DFT results

| Formula | Symmetry | Method | Remark | Total spin moment per formula unit [μB] |
|---|---|---|---|---|
| MnIrGa2 | P4/mmm | BLYP | another spin order may be lower | 2.29 |
| LaThN2 | R-3m | PBE | - | 0.00 |
| CoIrNi2CuAl5 | Pm | revTPSS | - | 0.35 |
| YGeTe3 | R-3 | r2SCAN | - | 0.00 |